Computed values

| crystal | symmetry | functional | result |
|---|---|---|---|
| rhombohedral O9 Te4 | R-3 | MACE-MPA-0+D3(BJ) (machine-learned potential) | conventional cell volume (hexagonal axes) 1123 Å³; number of formula units Z 6 |
| NiPdO2 | R-3m | PBE | unit cell volume (hexagonal axes, Z = 3) 131.5 Å³ |
| ZrInAl2 | I-4m2 | HISS | volume of the conventional unit cell (Z = 2) 150.7 Å³; volume per atom 18.83 Å³ |
| D019 Fe<sub>3</sub>Ge | P6<sub>3</sub>/mmc | PBEsol | unit cell volume 91.80 Å³; number of formula units Z 2; volume per atom 11.47 Å³ |
| orthorhombic Be1 Cd2 Hg2 S5 | Imm2 | HSE06 | conventional cell volume (20 atoms) 461.2 Å³ |
| cubic Mg3 O4 Zn1 | Pm-3m | MACE-MPA-0 (machine-learned potential) | unit-cell volume 78.30 Å³; number of formula units Z 1 |
| orthorhombic Hf1 V4 W4 | Imm2 | PET-MAD-S 1.6 (machine-learned potential) | unit cell volume 278.1 Å³; number of formula units Z 2 |
| orthorhombic Al1 Co1 Mo1 Ti3 | Amm2 | r2SCAN | unit cell volume 364.2 Å³; number of atoms in the cell 24; volume per atom 15.17 Å³ |